Computed values

* SnSi2O6 (C2): r2SCAN unit-cell volume (Z = 2) 252.3 Å³
* Cs4Bi2AsCl3 (Cm): MACE-MPA-0 (machine-learned potential) unit-cell volume 981.8 Å³, number of formula units Z 2